Calculated properties

[r2SCAN meta-GGA] SnGe2Si13 in P-42m, neutral Si vacancy (site 2 of 4), 32-atom cell: calculated energy gap between occupied and unoccupied states = 0.000 eV
[r2SCAN meta-GGA] Na₃Cd₂Cl₇ in Cmc2₁: average Bader volume of Na = 9.8 Å^3, average Bader volume of Cd = 15.9 Å^3, average Bader volume of Cl = 32.4 Å^3
[r2SCAN+U] K₂TlUBr₆ in C2/m: electron effective mass along a direction 7° from [001] = 1.1 m₀, effective mass of electrons along the crystallographic b axis = 1.1 m₀, effective electron mass at 7° to the a* axis = 4.2 m₀
[r2SCAN meta-GGA] YTiPd6 in P4/mmm (remark: metallic, and in good metals electrons carry most of the heat): bulk-to-shear modulus ratio = 2.23, longitudinal speed of sound = 5.07 km/s, transverse elastic wave velocity v_t = 2.68 km/s, average elastic wave velocity v_m = 3.00 km/s, Debye temperature (Θ_D) = 355 K, theoretical minimum κ_L = 0.92 W m-1 K-1
[r2SCAN+rVV10] C₂₀H₄₀CoN₄O₁₂ in P1̄: slope of E_g versus pressure = 5.3 meV/GPa, calculated change in band gap per unit volumetric strain = -0.06 eV, calculated hydrostatic deformation potential of the lowest direct gap (dE/d ln V) = 0.01 eV, incompressibility K = 12.1 GPa
[r2SCAN meta-GGA] ScMg₂Pd₅ in I4/mmm (remark: metallic, and in good metals electrons carry most of the heat): bulk-to-shear modulus ratio = 2.40, longitudinal speed of sound = 4.93 km/s, transverse elastic wave velocity v_t = 2.55 km/s, average elastic wave velocity v_m = 2.86 km/s, Debye temperature (Θ_D) = 340 K, theoretical minimum κ_L = 0.89 W m-1 K-1
[r2SCAN with spin–orbit coupling] Ca₄AsPO in I4mm, p-type conduction: S (900 K, doping 1e+18 cm⁻³) = 694 uV/K, S (900 K, doping 1e+19 cm⁻³) = 497 uV/K, S (900 K, doping 1e+20 cm⁻³) = 304 uV/K, S (900 K, doping 1e+21 cm⁻³) = 137 uV/K
[r2SCAN+U] NaMnAs₂O₇ in C2: density-of-states mass of conduction electrons = 2.3 m₀, N_C (300 K) = 8.5e+19 per cm³, splitting between the lowest CB and the next like-spin CB = 2.04 eV, m_h* = 1.0 m₀, hole density-of-states effective mass = 2.8 m₀, effective density of states in the valence band at 300 K = 1.2e+20 per cm³
[r2SCAN meta-GGA] Mn₄SnO₈ in C2/m, Mössbauer hyperfine parameters of 119Sn: Sn isomer shift relative to CaSnO₃ or SnO₂ = 0.25 mm/s, Sn quadrupole splitting = -0.87 mm/s, electric field gradient V_zz at Sn = 9.76 ×10²¹ V/m², EFG asymmetry (Sn) = 0.70
[G0W0 with spin-orbit coupling] Zn₅In₂Te₈ in I4̄m2: calculated E_gap = 1.51 eV
[r2SCAN meta-GGA] Ga4SnS7 in Pc: effective mass of electrons = 0.42 m₀
[r2SCAN+rVV10 shifted to the HSE06 gap] HgCd3Cl8 in R-3m: static refractive index n(0) = 1.89, ion-clamped dielectric constant = 3.57, refractive index n (λ = 589 nm) = 1.93, birefringence Δn at long wavelengths = 0.046, Δn at 589 nm = 0.048, reciprocal dispersive power = 32